Calculated properties

When C6H9N3OS (P21/c) is calculated with HSE06, the calculated energy gap is 4.24 eV.
We ran PBEsol+DMFT on Nb2HfCN2 (No. 71) (using the HfZr2CN2 cell parameters) and found that its calculated energy gap is 0.00 eV.
We ran HSE06 on GaCsH3 (No. 2) and found that its calculated energy gap is 4.12 eV.
When CrMg14CaO16 (No. 47) is calculated with HSE06, the calculated energy gap is 2.06 eV.
We ran HSE06 with spin-orbit coupling on CuZr2Sb3 (No. 115) and found that its calculated energy gap is 0.00 eV.
When Al2P4S13 (P-1) is calculated with HSE06, the calculated energy gap is 3.40 eV.
When Hg3S2F2 (No. 199) is calculated with HSE06, the calculated energy gap is 3.25 eV.
When Pb2VO8Se2Cl (No. 4) (r²SCAN-relaxed geometry) is calculated with DD-RSH-CAM with spin-orbit coupling, the calculated energy gap is 3.50 eV. Experiment gives Pb2VO8Se2Cl (monoclinic) a band gap of 2.41 eV.
When Ga2ZnSrO5 (No. 5) is calculated with GGA-PBEsol, the calculated energy gap is 1.72 eV.
When CdTlF3 (No. 161) is calculated with HSE06, the calculated energy gap is 5.15 eV.
We ran r²SCAN on CuTiSc (No. 129) and found that its calculated energy gap is 0.00 eV.
When PrSiBO5 (No. 144) is calculated with HSE06 (remark: 4f levels left out), the calculated energy gap is 7.19 eV.
We ran GW (G0W0 from r2SCAN) on ZrCa2O4 (No. 55) and found that its calculated energy gap is 6.24 eV.
We ran r²SCAN on Fe6Al5Ge (P2/m) and found that its calculated energy gap is 0.00 eV.
We ran HSE06 on Nb3Ta6Te2S3 (No. 11) and found that its calculated energy gap is 0.00 eV.
We ran HSE06 on GaGdGe2O7 (No. 14) and found that its calculated energy gap is 4.97 eV.
When TcO3Cl (No. 14) is calculated with r2SCAN+rVV10, the calculated energy gap is 3.33 eV.
When ZnPd3Sr2Ge4 (No. 115) is calculated with BEEF-vdW, the calculated energy gap is 0.00 eV.
We ran HSE06 on Cs2AgF5 (P4/mmm) and found that its calculated energy gap is 1.74 eV.
When NdRbO2 (No. 166) is calculated with GW (G0W0 from r2SCAN) (remark: 4f levels left out), the calculated energy gap is 5.60 eV.
When CrPbIO6 (No. 149) is calculated with HSE06, the calculated energy gap is 3.35 eV.
We ran B1WC on NbTaSr2O7 (No. 8) and found that its calculated energy gap is 5.65 eV.
When Pa2Na2O5Cl2 (No. 139) is calculated with HSE06, the calculated energy gap is 4.66 eV.
We ran HSE06+D3 on Ir2TeSeF2 (P3m1) (2 + 2 superlattice) and found that its calculated energy gap is 1.68 eV.
We ran HSE06 on the (100) face of Ir2Mo (No. 62) (9.5 Å thin film) and found that its calculated energy gap is 0.00 eV.
When TaCu3Te2S2 (No. 35) is calculated with HSEsol, the calculated energy gap is 1.92 eV.
We ran r2SCAN+rVV10 on Al2CuTe3I (No. 8) and found that its calculated energy gap is 1.44 eV.
We ran r2SCAN+rVV10 on Pt3IrZr2Si4 (No. 115) and found that its calculated energy gap is 0.00 eV.
We ran B3LYP on HoNaRbKF6 (No. 129) and found that its calculated energy gap is 6.52 eV.
When SnCrSrBaO6 (No. 216) ((001) in-plane biaxial strain of +3%) is calculated with GGA-PBEsol, the calculated energy gap is 0.00 eV.
We ran r2SCAN+SOC on PtNiMo2 (No. 25) (pressure: 2 GPa) and found that its calculated energy gap is 0.00 eV.
When Cu2S (No. 193) is calculated with HSE06, the calculated energy gap is 0.00 eV. Experimentally, Cu2S (phase not stated) has a band gap of 1.2 eV (0 K).